Simulation summary

NiSi(100)/Si(111) interface with Te substituted for Si (0.65 × 10¹⁴ atoms per square centimeter) was studied in r2SCAN meta-GGA (remark: the contact is strongly strained; the reference site may not be converged; an idealized interface; this method failed its lab check), where its segregation energy (from the interior of Si) equals -1.47 eV and its segregation energy (from the interior of NiSi) equals -1.31 eV. TiSi(101)/Si(001) interface with S substituted for Si (1.69 × 10¹⁴ atoms per square centimeter) was studied in HSE06 hybrid DFT (remark: a nearly equal site gives another shift; a lone dopant may differ; an idealized interface; the same calculation in r2SCAN failed its lab check), where its segregation energy (from the interior of Si) equals -1.95 eV, its segregation energy (from the interior of TiSi) equals -0.38 eV, its partition energy (inside TiSi less inside Si) equals -1.57 eV and its shift of the electron barrier (doped less clean) equals 0.00 eV. Within HSE06 hybrid DFT, Be in place of Ge or Si at the interface of Si0.75Ge0.25 on Si(001) (1.69×10¹⁴ per cm²) (remark: the alloy is an ordered stand-in) is found to have a segregation energy (from the interior of Si) of -0.31 eV, a segregation energy (from the interior of Si0.75Ge0.25) of 0.05 eV and a partition energy (inside Si0.75Ge0.25 less inside Si) of -0.36 eV. Within r2SCAN meta-GGA, substitutional As on the Ge/Si site at the Ti5Si3(0001)/Si0.5Ge0.5(111) interface (0.63 × 10¹⁴ atoms per square centimeter) (remark: another sort of site lies lower; the contact is strongly strained; the reference site may not be converged; an idealized interface; this method failed its lab check) is found to have a segregation energy (from the interior of Si0.5Ge0.5) of -1.36 eV and a segregation energy (from the interior of Ti5Si3) of -0.27 eV.